First-principles data

Formula & Symmetry & Functional & Result \\
\hline
rhombohedral TiNaO$_2$ & R3m & r²SCAN & conventional cell volume (hexagonal axes, Z = 3) 126.9 Å³ \\
trigonal ZnHg$_2$Te$_3$ & P$\bar{3}$m1 & PET-OMat-S (machine-learned potential) & volume of the conventional unit cell (6 atoms) 165.4 Å³ \\